DFT results

An Y-site vacancy in LaYTe3 (Cmcm) was studied in r2SCAN+rVV10 with HSE06 band edges, where its transition level above valence band (0/-1) equals 0.02 eV, its transition level below conduction band (0/-1) equals 0.55 eV, its transition level above valence band (-1/-2) equals 0.07 eV, its transition level below conduction band (-1/-2) equals 0.50 eV, its transition level above valence band (-2/-3) equals 0.15 eV and its transition level below conduction band (-2/-3) equals 0.42 eV. Within r2SCAN+rVV10 with HSE06 band edges, S vacancy in Cd4Se3S (Pmn21) (remark: further charges may be stable) is found to have a transition level above valence band (+2/0) of 0.82 eV and a transition level below conduction band (+2/0) of 0.91 eV.